Calculations on Ti2W7 in P-3m1 with r2SCAN yield an elastic tensor component C11 of 373 GPa, an elastic tensor component C12 of 217 GPa, an elastic tensor component C13 of 197 GPa, an elastic tensor component C33 of 420 GPa, an elastic tensor component C44 of 100 GPa and an elastic tensor component C14 of -16.0 GPa.